DFT results

Within r²SCAN with HSE06 band edges, N_i in beta-NaFeO2-type MgSiN2 (remark: further charges may be stable) is found to have a photoluminescence linewidth at room temperature for recombination of a conduction-band electron with the defect in charge state 0 of 0.74 eV.